Calculated properties

Formula	Space group	Case	Method	Remark	Result	lab value
Hf3Ge0.5Si1.5	P4/mbm, #127	randomly substituted solid solution	r²SCAN	-	E_f -0.82 eV per atom	-
orthorhombic In2VO5	Pna2_1, #33	-	r²SCAN+U	-	onset of opposite-spin states below the top of the valence band 1.86 eV; spin splitting between the conduction band edges 0.14 eV	-
monoclinic KNbOBr2Cl2	C2, #5	-	r²SCAN+rVV10 shifted to the HSE06 gap	-	long-wavelength refractive index 2.02; electronic part of the relative permittivity (ε_el) 4.09; refractive index n (λ = 589 nm) 2.13; long-wavelength birefringence 0.211; optical anisotropy Δn (589 nm) 0.296; ν_d 11	-
ScTeSe	Cmcm	-	PET-OMAD-S (machine-learned potential)	-	G_H 30.43 GPa; E_VRH 75.12 GPa; Poisson's ratio (Hill) 0.234	-
SrCuSi3	I4mm	-	r²SCAN	-	Sr 4d partial density of states at the Fermi level per eV per Sr atom 0.10; Cu 3d partial density of states at the Fermi level per eV per Cu atom 0.049; Si 3p partial density of states at the Fermi level per eV per Si atom 0.18	-
orthorhombic HfTi2Al3	Cmmm, #65	-	r²SCAN	-	minimum Ti–Ti interatomic distance 2.78 Å; minimum Al–Al interatomic distance 2.83 Å; Ti–Al nearest-neighbor distance 2.83 Å; Hf–Al nearest-neighbor distance 2.89 Å	-
tetragonal C16H8In2O10	I4_122, #98	-	r²SCAN+rVV10	-	principal component of the electric field gradient at the indium site 7.32 ×10²¹ V/m²; quadrupole asymmetry parameter for indium 0.37; magnitude of C_Q(In) 137 MHz; position of the highest-frequency peak in the indium NQR spectrum 22.5 MHz	-
filled skutterudite EuPt4Ge12	-	-	r²SCAN	-	mean atomic volume 19.1 A^3/atom	-
tetragonal In11Te16	P-4m2, #115	-	r²SCAN+rVV10	-	average net Bader charge per In atom 0.89 e; average net Bader charge per Te atom -0.61 e	-
tetragonal CoCu8	I4/mmm, #139	(110) face, d_slab = 10.6 Å	HSE06	-	magnetic moment 0.22 μB per atom	-
tetragonal AuAlSnS4	I-4, #82	at the lattice parameters of AgAlSnS4	HSE06	-	lowest ω_opt(Γ) (< 0 if imaginary) 15.65 cm⁻¹	-
hexagonal TmCuPb	P6_3mc, #186	-	r²SCAN + spin-orbit coupling	The undoped crystal's own electrons and holes change the coefficient by 10 μV/K or more up to 10²⁰ per cm³ at 300 K, up to 10²¹ at 600 K and up to 10²¹ at 900 K, and the second set's often at heavier doping and lower temperature too. Those values, of which some even have their sign reversed, hang on the overlap, and on giving electrons and holes the same relaxation time. r2SCAN can close a real gap. In the DFT code and without spin-orbit coupling, HSE06 gives these bands no gap	S_a (undoped, 300 K) -14 μV K⁻¹; S_a (undoped, 600 K) -26 μV K⁻¹; S_a (undoped, 900 K) -34 μV K⁻¹; undoped thermopower at room temperature with ∇T along c -14 μV K⁻¹; undoped thermopower at 600 K with ∇T along c -25 μV K⁻¹; undoped thermopower at 900 K with ∇T along c -30 μV K⁻¹	-
cubic Ba2BiGaO6	Fm-3m, #225	-	r²SCAN	-	ε_2^inter(0.5 eV) 2.2; ε_2^inter(0.75 eV) 2.7; ε_2^inter(1 eV) 2.3; ε_2^inter(1.25 eV) 2.1; ε_2^inter(1.5 eV) 1.9; ε_2^inter(2 eV) 1.7	-
monoclinic Cu3Ni3Sn2	Pm, #6	-	PBEsol+DMFT	-	largest local d moment surviving at long times in the paramagnet 0.067 μ_B; largest instantaneous d-shell magnetic moment 0.956 μ_B; ratio of the quasiparticle effective mass to the band mass 1.268	-
wurtzite zinc sulfide	P6_3mc, #186	-	LDA	of the electrons alone, at long wavelengths	refractive index 2.47; refractive index anisotropy (Δn) 0.0268	ZnS (phase not stated): refractive index = 2.356 (298 K); ZnS (wurtzite, P63mc): size of the birefringence = 0.02
beta-K2SO4-type rubidium molybdate	-	-	r²SCAN	-	calculated energy gap 5.04 eV	-
Mg2Te2O7	Cm	-	r²SCAN	-	frequency of the highest polar LO mode 854 cm⁻¹	-
hexagonal CoGeSi	P6_3/mmc, #194	-	optB88-vdW	-	DOS near E_F (about ±0.2 eV) 0.581 states/eV per atom	-
HfZrNb2Si2	I4mm	-	r²SCAN	-	lowest ω_opt(Γ) (< 0 if imaginary) 116.2 cm⁻¹	-
Co10SnB3	Fm-3m	-	r²SCAN	-	Co–B nearest-neighbor distance 2.05 Å; Co–Sn nearest-neighbor distance 2.45 Å	-
a-Si0.54La0.46O0.9N0.58	-	-	a learned potential	-	volumetric mass density 4.745 g/cm3; total atom concentration 69.785 atoms/nm³; average cation coordination number 5.449	-
olivine-type LiMgAsO4	-	-	r²SCAN	-	average net Bader charge per Li atom 0.91 e; average net Bader charge per Mg atom 1.77 e; average net Bader charge per As atom 2.79 e; average net Bader charge per O atom -1.37 e	-
tetragonal Cu4CdZnSn2S8	P-42m, #111	-	r²SCAN	without LO-TO splitting	ω_max(Γ) 356 cm⁻¹	-
hexagonal BaPt6B2	P6/mmm, #191	-	r²SCAN	-	optical dielectric constant (real part, 633 nm) 1.9; dielectric loss factor ε″ at 633 nm wavelength 12	-
rhombohedral Sc4Rh2CuZn	R-3m, #166	-	r²SCAN	-	product of resistivity and electron mean free path along the least favourable axis 10.7 ×10⁻¹⁶ Ω m²	-
orthorhombic BeCdSe2	Pmc2_1, #26	-	PBEsol	-	CBM effective mass 0.15 mₑ	-
monoclinic Si2H2Cl4	P2_1/c, #14	-	rev-vdW-DF2	-	CBM effective mass 1.61 mₑ	-
orthorhombic Ca2YAu3	Cmmm, #65	-	vdW-DF2	-	DOS near E_F (about ±0.4 eV) 0.616 states/eV per atom	-
monoclinic TlBa2BiO6	C2/m, #12	-	r²SCAN	-	CBM effective mass 0.54 mₑ	-
tetragonal YMg4Pt5	P4/mmm, #123	-	r²SCAN	-	CIELAB lightness L* 85; a* coordinate in CIELAB color space 1; b* value 8; C* 8	-
monoclinic PtCuAg4	C2/m, #12	-	EAM (force field)	-	G_H 42.69 GPa; E_VRH 116.1 GPa; ω_max(Γ) of the simulation cell 197.6 cm⁻¹; alloy formation enthalpy from the C2/m parent compounds PtCu5 and PtAg5 48.39 meV atom⁻¹; Poisson's ratio (Hill) 0.360; v_L (polycrystal) 3.989 km s⁻¹	-
HgB4O7	Pmn21	-	HSE06	-	electronic part of the relative permittivity (ε_el) 3.66; refractive index 1.91; refractive index anisotropy (Δn) 0.017; optical reflectivity at photon energies below E_g 0.098; optical polarizability 11.0 Å³ per formula unit	-